r²SCAN+rVV10 gives Fe3Al(111) (Fm-3m) grown on AcH2(111) (Fm-3m) a work per unit area to separate the interface into two free surfaces of 2.64 J m⁻², a minimum interfacial distance of 1.72 Å and a Φ(Fe3Al) − Φ(AcH2) of 1.50 eV. DFT-r2SCAN gives ScZr2ZnO (P4/mmm) a shear modulus G of 35.5 GPa, a modulus of elasticity in tension of 97.7 GPa, a lateral contraction ratio ν of 0.38, a density of 6.08 g/cm^3, a bulk modulus of 131 GPa and an elastic anisotropy index Aᵁ of 4.7. DFT-r2SCAN predicts that ScIr2Al (Fm-3m) has a shear modulus G of 120 GPa, a modulus of elasticity in tension of 303 GPa, a lateral contraction ratio ν of 0.26, a density of 12.7 g/cm^3, a bulk modulus of 213 GPa and an elastic anisotropy index Aᵁ of 0.01. DFT-HSE06 gives SrNiP2O7 (P21/c) a high-frequency dielectric constant of 2.74, a refractive index of 1.66, a refractive index anisotropy (Δn) of 0.021, a reflectance R (hν < Eg) of 0.061 and an electronic dipole polarizability of 12.1 Å³ per formula unit. DFT-r2SCAN gives Pd7Ga2Sn (I4/mmm) a calculated band gap with SOC of 0.00 eV. r²SCAN+rVV10 predicts that Fr2Pd3NpS6 (Fmmm) has a size of the spin moment per neptunium atom with spin-orbit interaction included of 2.68 Bohr magnetons. DFT-r2SCAN predicts that InAlO3 (R-3) (temp. 300 K) has a κ_lat of 13 W m-1 K-1, a lattice thermal conductivity κ_pure of isotopically pure material of 13 W m-1 K-1, a lattice thermal conductivity of a polycrystal with 100 nm grains of 7.0 W m-1 K-1, a lattice thermal diffusivity of 4.6 mm²/s, a volumetric specific heat at constant volume of 2.86 MJ/(m³ K) and a specific-heat-weighted anharmonic phonon linewidth in percent of frequency of 1.4. PBE0 gives a defect pair of magnesium on the zinc site and an interstitial fluorine atom in InGaZnO4 (P2/m) (ordered alloy phase) (remark: Mg_Zn–F_i(+1) can rearrange into a lower defect; Mg_Zn–F_i can rearrange into a lower defect; the host may rearrange around Mg_Zn–F_i(+1); F_i(+1) can rearrange into a lower defect; F_i can rearrange into a lower defect) a pairing energy (Mg_Zn^0 + F_i^+ ⇌ (Mg_Zn-F_i)^+, energy cost of separating the pair) of 0.30 eV. DFT-r2SCAN gives Ta2NbW6Os (P4/mmm) a bulk modulus K of 290 GPa. r²SCAN with spin–orbit coupling predicts that CB electrons in orthorhombic SiAs2 has a peak τ-scaled power factor σS²/τ at 300 K of 14 ×10¹⁰ W/(m K² s), a peak τ-scaled power factor σS²/τ at 600 K of 41 ×10¹⁰ W/(m K² s) and a peak τ-scaled power factor σS²/τ at 900 K of 68 ×10¹⁰ W/(m K² s). DFT-r2SCAN gives Hf2MoC3 (P-3m1) a C11 of 547 GPa, a C12 of 142 GPa, a C13 of 150 GPa, a C33 of 545 GPa, a C44 of 221 GPa and a C14 of 23.6 GPa. r²SCAN+rVV10 gives C5H6ClCrNO3 (Cc) a number of electrons in occupied 2p states per C atom of 2.8, an occupied C 2p band centre relative to the VBM of -4.13 eV, a number of electrons in occupied 2p states per O atom of 4.6, an occupied O 2p band centre relative to the VBM of -1.74 eV, a number of electrons in occupied 3p states per Cl atom of 5.4 and an occupied Cl 3p band centre relative to the VBM of -1.47 eV. DFT-r2SCAN gives K2BC3N3 (Fdd2) an atomic volume of 17.8 Å3/atom. DFT-r2SCAN predicts that La2NiPt (Amm2) has an avg. Bader vol. (La) of 23.0 Å3, an avg. Bader vol. (Ni) of 22.2 Å3 and an avg. Bader vol. (Pt) of 28.5 Å3. Experiment gives AlN (P63mc) a band gap of 6.0 eV (hexagonal). DFT-HSE06 predicts that wurtzite AlN (P63mc) has a calculated smallest direct gap of 5.62 eV. DFT-r2SCAN gives Rh2Sn(001) surface (Pnma) (8.0 Å thick film) an avg. NN distance rNN of 2.646 Å, a geometric slab thickness excluding atomic radii of 6.511 Å and a separation of the closest pair of atoms of 2.530 Å. r²SCAN+rVV10 gives Cs3Ac2US6 (C2/m) a heat of formation of -2.04 eV per atom. r²SCAN+rVV10 gives Mg2Ga2Se4S (P-3m1) (temp. 600 K) a median phonon mean free path for heat conduction of 14 nm, a median velocity of the phonons responsible for heat conduction of 2.2 km/s and a median relaxation time of heat-carrying phonons of 6.1 ps. DFT-r2SCAN gives La2RhZn16 (R3m) a width of the energy range where the principal components of Re ε differ in sign of 0.00 eV and an absorptive part ε2 of the interband dielectric function averaged from 800 to 2500 nm of 57. DFT-r2SCAN predicts that Ta2V2AuC3 (P63/mmc) has a normalized first moment of the occupied C 2p projected density of states about EF of -4.68 eV. DFT-r2SCAN gives CaPuIrO6 (P-31c) a net magnetization of 0.00 μB/atom. r²SCAN+rVV10 gives Na2OsCl6 (R-3) ((0001) in-plane biaxial strain of -0.5%) (remark: doubtful) an atomic volume of 23.3 Å3/atom. r²SCAN+rVV10 gives Ba12Pd5Au(001) surface (C2/m) (terminated by 3 Ba over Pd2Au and, on the other side, terminated by 3 Ba over 3 Pd) an average surface formation energy of 0.27 J m⁻², a cleavage energy of 34.0 meV/Å^2 and an average of the principal surface stresses (mean of both faces, tension positive) of -0.1 N/m. DFT-r2SCAN predicts that 6H-Ba3CaIr2O9 (C2/c) (remark: without LO-TO splitting) has a maximum zone-center phonon frequency (no LO-TO splitting) of 781 cm^-1. DFT-r2SCAN gives SrMgAu (P-62m) a density of states at the Fermi level of 0.62 per eV per atom. DFT-HSE06 gives fluorine on the oxygen site in melt-quenched amorphous Si4N2O5 (remark: this method failed its lab check in oxides; a learned potential made the glass; HSE06 spreads holes too much in silica; the carrier often lies away from the defect) a standard deviation of the (+1/0) charge transition level above the VBM across sites of 0.50 eV and a standard deviation of the (+1/-1) charge transition level above the VBM across sites of 0.45 eV. DFT-HSE06 predicts that O vacancy in rock-salt BaO (Fm-3m) (remark: further charges may be stable) has a transition level ε(+/2+) measured from the VBM of 2.24 eV and a transition level ε(+/2+) measured down from the CBM of 1.09 eV. r²SCAN+rVV10 predicts that K2AlICl4 (Pbcm) has an atomic volume of 32.4 Å3/atom. DFT-r2SCAN predicts that LiTlNbF6 (P-31c) has a heat of formation of -2.97 eV per atom. LDA (VWN) gives ZnIn2GeO6 (P-3m1) a calculated band-gap energy of 0.00 eV. r²SCAN+U gives Ba2Co(BO3)2 (C2/m) an energy above the convex hull of 0.0 meV/atom and a density of 5.09 g/cm^3. DFT-r2SCAN predicts that K3HgZn2F9 (P-3m1) has a hole effective mass in the ab plane of 1.2 mₑ and a mh* (∥ c) of 1.1 mₑ.